{"formula": "Ga4 S7 Sr1", "sg": "Pmn2₁", "xc": "r²SCAN", "elastic stiffness constant C44 [GPa]": 14.1, "elastic stiffness constant C55 [GPa]": 6.9, "elastic stiffness constant C66 [GPa]": 7.9}
{"formula": "Se4 Tl4 U1", "sg": "C2/m", "xc": "r2SCAN+rVV10", "energy above the convex hull [meV per atom]": 0.0, "E_coh [eV atom⁻¹]": 3.77, "mass density [g/cm^3]": 8.34}